At the DFT-r2SCAN level, HfVZn2 (Fm-3m) shows a conventional cell volume of 257.4 Å³, a number of atoms in the cell of 16 and a volume per atom of 16.09 Å³. According to DFT-r2SCAN, CrCo5As (P4/mmm) has a conventional cell volume (Z = 1) of 83.72 Å³. According to DFT-r2SCAN, InPO4 (indium phosphate) (I41/amd) has a conventional cell volume of 264.0 Å³, a number of formula units Z of 4 and a volume per atom of 11.00 Å³. According to r²SCAN+D3(BJ), PdTeI2 (P21/m) has a conventional cell volume of 246.4 Å³ and a number of formula units Z of 2. According to r²SCAN+U, NiFe3O6 (P1) has a conventional cell volume (Z = 1) of 99.20 Å³. At the EAM (force field) level, Ti8Ni2AgPd (I4/mmm) shows a conventional cell volume of 394.5 Å³, a number of atoms in the cell of 24 and a volume per atom of 16.44 Å³. At the DFT-r2SCAN level, GaB2As3 (P3m1) shows a conventional cell volume of 199.4 Å³ and a number of atoms in the cell of 12. According to r²SCAN+rVV10, Bi2Sn3S8 (C2/m) has a conventional cell volume of 682.0 Å³ and a number of atoms in the cell of 26.